| crystal | space group | case | functional | remark | result |
|---|---|---|---|---|---|
| Mg-Pt-In compound MgPt2In | I4/mmm | +3% equibiaxial strain in (001), other strain components zero | DFT-PBEsol | - | mean density of states in a window of roughly ±0.2 eV centred on E_F 0.372 states/eV per atom; average Fermi velocity 7.370 10⁵ m/s; strain energy 28.70 meV per atom; mean in-plane stress σ_∥ (positive = tensile) 8.578 GPa |
| MnNiSi (manganese nickel silicide) | P63/mmc | - | HISS | - | mean density of states in a window of roughly ±0.2 eV centred on E_F 0.241 states/eV per atom; spin polarisation near the Fermi level -3.79 %; maximum local spin moment 4.173 μ_B |
| Ta-W-Al compound TaWAl6 | C2/m | - | rev-vdW-DF2 | - | mean density of states in a window of roughly ±0.2 eV centred on E_F 0.408 states/eV per atom |
| Co2AlSi (cobalt aluminum silicide) | - | (110)-oriented film, ~8 Å thick, indexed on the ordered crystal's axes | DFT-r2SCAN | doubtful: a missing or small moment may come from starting with too little spin, or none | mean density of states in a window of roughly ±0.2 eV centred on E_F 0.797 states/eV per atom |
| NiAs-type palladium monotelluride | - | ε_biax = +0.5% in the (0001) plane | N12 | - | mean density of states in a window of roughly ±0.2 eV centred on E_F 0.509 states/eV per atom; average Fermi velocity 5.897 10⁵ m/s; strain energy 0.473 meV per atom; mean in-plane stress σ_∥ (positive = tensile) 0.867 GPa |
| Ti-Mo-Co compound TiMoCo | P3m1 | - | DFT (LDA) | - | mean density of states in a window of roughly ±0.2 eV centred on E_F 1.365 states/eV per atom; average Fermi velocity 2.188 10⁵ m/s; spin polarisation near the Fermi level -6.73 %; maximum local spin moment 0.456 μ_B |
| Hf4NbC5 (hafnium niobium carbide) | I4/m | (100) slab, film 3.6 angstroms in thickness | DFT-PBEsol | - | mean density of states in a window of roughly ±0.2 eV centred on E_F 0.498 states/eV per atom |
| NbWCr2 | Fm-3m | - | LAK | - | mean density of states in a window of roughly ±0.2 eV centred on E_F 0.606 states/eV per atom; average Fermi velocity 5.004 10⁵ m/s |
| β-MoB2 | R-3m | at 5 GPa | HSE12s | - | mean density of states in a window of roughly ±0.2 eV centred on E_F 0.252 states/eV per atom |
| HfTi2Te6 (hafnium titanium telluride) | P-31m | - | DFT (LDA) | - | mean density of states in a window of roughly ±0.2 eV centred on E_F 0.470 states/eV per atom |
| Ti2Ta2N3 | I4/mmm | on the lattice of Ti2W2N3 | SOGGA | - | mean density of states in a window of roughly ±0.2 eV centred on E_F 0.461 states/eV per atom |
| Nb2CSi | Pmm2 | with the lattice vectors of W2CSi | DFT-r2SCAN | - | mean density of states in a window of roughly ±0.2 eV centred on E_F 0.630 states/eV per atom; average Fermi velocity 3.148 10⁵ m/s; ħω_p (directional average) 4.232 eV; product of resistivity and electron mean free path, averaged over directions 11.88 10⁻¹⁶ Ω m² |
| Mg-Cu-Ag-Zn compound MgCuAgZn6 | Cm | ε_biax = +1.5% in the (010) plane | DFT-PBEsol | - | mean density of states in a window of roughly ±0.2 eV centred on E_F 0.275 states/eV per atom; mean in-plane stress σ_∥ (positive = tensile) 1.191 GPa |
| Ta-W-Mo compound Ta2WMo6 | C2/m | (001) slab, film 9.8 angstroms in thickness | r2SCAN+SOC | - | mean density of states in a window of roughly ±0.2 eV centred on E_F 0.740 states/eV per atom |
| L12 trinickel silicide | - | sheared by +3.6% between the [110] and [001] axes | DFT-PBEsol | - | mean density of states in a window of roughly ±0.2 eV centred on E_F 0.552 states/eV per atom; average Fermi velocity 1.511 10⁵ m/s; strain energy 6.232 meV per atom; shear stress 5.328 GPa |
| ScZrN2 (scandium zirconium nitride) | P4/mmm | -1.5% uniaxial deformation along [110] | optPBE-vdW | - | mean density of states in a window of roughly ±0.2 eV centred on E_F 0.228 states/eV per atom; average Fermi velocity 8.511 10⁵ m/s; strain energy 3.965 meV per atom; applied uniaxial stress (σ > 0 for tension) -7.087 GPa |
| MnCuZn6 | P4/mmm | +1% biaxial strain in the (001) plane | OFR2 | - | mean density of states in a window of roughly ±0.2 eV centred on E_F 0.318 states/eV per atom; spin polarisation near the Fermi level -22.94 %; maximum local spin moment 3.188 μ_B |
| Mg-Ni-Cu compound Mg2NiCu | Fm-3m | - | HSE12s | - | mean density of states in a window of roughly ±0.2 eV centred on E_F 0.328 states/eV per atom; average Fermi velocity 10.40 10⁵ m/s; modulus of rigidity (Hill average) 35.47 GPa; Young's modulus E in the Hill approximation 92.27 GPa; stiffness matrix element C11 99.90 GPa; stiffness matrix element C12 65.82 GPa |
| Nb-Ni compound Nb5Ni | Cmmm | at 10 gigapascals | r2SCAN+rVV10 | - | mean density of states in a window of roughly ±0.2 eV centred on E_F 0.882 states/eV per atom |
| Zr2SiC | P63/mmc | - | revTPSS | - | mean density of states in a window of roughly ±0.2 eV centred on E_F 0.357 states/eV per atom |
| Sc-Fe-Al compound Sc4FeAl3 | P4/mmm | - | DFT (LDA) | - | mean density of states in a window of roughly ±0.2 eV centred on E_F 0.383 states/eV per atom |
| Hf-Cr-Pt compound HfCrPt4 | Pmmm | with the lattice vectors of HfMoPt4 | DFT-PBEsol | - | mean density of states in a window of roughly ±0.2 eV centred on E_F 0.750 states/eV per atom; spin polarisation near the Fermi level 25.30 %; maximum local spin moment 2.159 μ_B |
| Ga2SSe2 | P-3m1 | - | rev-vdW-DF2 | - | mean density of states in a window of roughly ±0.2 eV centred on E_F 0.372 states/eV per atom; modulus of rigidity (Hill average) 11.35 GPa; Young's modulus E in the Hill approximation 30.53 GPa; stiffness matrix element C11 88.51 GPa; stiffness matrix element C12 46.27 GPa; stiffness matrix element C13 14.72 GPa |
| yttrium hexaboride (YB6) | Pm-3m | - | DFT-PBEsol | - | mean density of states in a window of roughly ±0.2 eV centred on E_F 0.121 states/eV per atom |